First-principles data

At the r2SCAN shifted to the HSE06 gap level, cubic MgTiF₆ (magnesium fluorotitanate) (Fm-3m, no. 225) shows a refractive index at long wavelengths of 1.47, an electronic permittivity of 2.17, a refractive index at 589 nm of 1.49, a Abbe number of 48, an onset of direct absorption at 1 per μm of 6.90 eV and a calculated onset above band gap of 0.04 eV.

According to r²SCAN, monoclinic Na₂W₄O₁₃ (sodium tetratungstate) (C2/m, no. 12) has a formation energy of -2.3 eV/atom. When Na2W4O13 (P-1) is measured, the formation enthalpy is -4146 kJ/mol.

According to DFT-LDA, trigonal Mg₂Y₂LuIn (P-3m1, no. 164) has a volume of 24 Å³/atom.

According to r²SCAN, tetragonal Sr₂Au₄InGe₃ (P-4m2, no. 115) has a field gradient Vzz (Sr) of 1.90 ×10²¹ V/m², a field gradient's asymmetry (Sr) of 0.57, a quadrupole coupling size (Sr) of 14.0 MHz, a highest NQR line (Sr) of 2.27 MHz, a field gradient Vzz (In) of -8.63 ×10²¹ V/m² and a field gradient's asymmetry (In) of 0.00.

According to r2SCAN+rVV10, Si₀.₆₃₉N₀.₃₆₁:H glass (17 at.% H, 2.178 g/cc) (remark: a learned potential made the glass) has a Cahill-Pohl minimum thermal conductivity at 300 K of 1.2 W/(m K), a Cahill-Pohl minimum thermal conductivity at high temperature of 1.5 W/(m K), a longitudinal speed of sound of 7.56 km/s and a transverse speed of sound of 4.50 km/s.

According to r2SCAN+rVV10, the cubic DyH₂(111)/trigonal Ge₂Sb₂Te₅(0001) interface has a shortest distance across of 3.05 Å and an interface dipole of -1.25 eV.

At the r²SCAN level, tetragonal SrRh₂GaSi (P4/nmm, no. 129) shows an elastic constant (C11) of 183 GPa, an elastic constant (C12) of 84.9 GPa, an elastic constant (C13) of 101 GPa, an elastic constant (C33) of 170 GPa, an elastic constant (C44) of 53.3 GPa and an elastic constant (C66) of 61.2 GPa.

At the r²SCAN level, AuSb2Se (C2/m) shows a mean Bader basin volume (Au) of 24.2 Å³, a mean Bader basin volume (Sb) of 23.5 Å³ and a mean Bader basin volume (Se) of 26.5 Å³.